Simulation summary

RuCs2ClBr5 (I4mm, #107) was studied in AM05 (remark: other calculations of this phase find no net moment), where its total magnetic moment per formula unit equals 2.00 μB.
RbCuMnSe2 (I-4m2) was studied in r²SCAN+rVV10, where its total magnetic moment per formula unit equals 0.00 μB.